First-principles data

Formula & Symmetry & Theory & Shear modulus of elasticity [GPa] & E [GPa] & Poisson's ratio & Mass per unit volume [g/cc] & Bulk modulus [GPa] & Universal anisotropy index (5G_V/G$_R$ + K$_V$/K$_R$ − 6) \\
\hline
Sr2MgUO6 & P21/c & r²SCAN & 57.5 & 149 & 0.29 & 6.42 & 120 & 0.10 \\